DFT results

InSbTe3 in P2/m
functional: r²SCAN+rVV10
volume of the conventional unit cell: 319.5 Å³
number of formula units Z: 2

Nb5Ta4Zr in P4/mmm
functional: r2SCAN
conventional cell volume (10 atoms): 185.0 Å³
volume per atom: 18.50 Å³

Zn2GaZr in I4/mmm
functional: HSE06
volume of the unit cell (8 atoms): 137.9 Å³

Hf2ScTlS6 in P-31m
functional: r2SCAN
volume of the unit cell: 275.1 Å³
number of atoms in the cell: 10

VCsBr3 in P63/mmc
functional: r²SCAN+rVV10
unit cell volume (Z = 2): 306.1 Å³

RhLaP in I41md
functional: r2SCAN
unit cell volume: 246.7 Å³
number of atoms in the cell: 12
volume per atom: 20.56 Å³

NbTiB in Cmcm
functional: r2SCAN
cell volume V (Z = 4): 156.7 Å³

FePd in Pm-3m
functional: PET-OMat-S (machine-learned potential)
remark: not the ground state
conventional cell volume (Z = 1): 28.27 Å³
volume per atom: 14.14 Å³

hexagonal americium sesquioxide
functional: r2SCAN
cell volume V: 73.85 Å³
number of formula units Z: 1
volume per atom: 14.77 Å³

AgBaO4 in P-1
functional: r2SCAN
conventional cell volume: 189.7 Å³
number of atoms in the cell: 12

Pt2MoTi in P21/m
functional: r2SCAN
cell volume (8 atoms): 122.7 Å³

Mg2BaO3 in Immm
functional: PET-MAD-S 1.6 (machine-learned potential)
cell volume (12 atoms): 158.0 Å³

MgPd5Cd2 in I4/mmm
functional: HSE06
unit cell volume: 259.3 Å³
number of formula units Z: 2

U2La2RaO10 in R-3m
functional: r2SCAN
cell volume (hexagonal axes): 670.1 Å³
number of formula units Z: 3

SnPd6GeSi in P-6
functional: MACE-MPA-0 (machine-learned potential)
unit cell volume (Z = 1): 143.0 Å³

In3C2 in R-3m
functional: HSE06
volume of the unit cell (hexagonal axes, 15 atoms): 242.6 Å³

LiNaK2Te2 in P-4m2
functional: LDA
volume of the conventional unit cell (6 atoms): 179.1 Å³
volume per atom: 29.86 Å³

Si2CSn in Fmm2
functional: PET-OMat-S (machine-learned potential)
volume of the unit cell: 303.3 Å³
number of formula units Z: 4

Sn3GeO8 in I-42m
functional: r2SCAN
unit cell volume (24 atoms): 259.9 Å³
volume per atom: 10.83 Å³

Ce2O2S in P-3m1
functional: PBEsol
conventional cell volume (Z = 1): 88.05 Å³
volume per atom: 17.61 Å³

TiMn2B6 in R-3m
functional: r²SCAN+rVV10
remark: doubtful
unit cell volume (hexagonal axes, 27 atoms): 222.6 Å³

GaAlMn2LaC in P4mm
functional: HSE06
unit cell volume: 100.7 Å³
number of formula units Z: 1

Zr3C2S in P63/mmc
functional: PBEsol
conventional cell volume (12 atoms): 171.6 Å³

AlIn3K4P4 in Pm
functional: r²SCAN+rVV10
volume of the unit cell (12 atoms): 332.8 Å³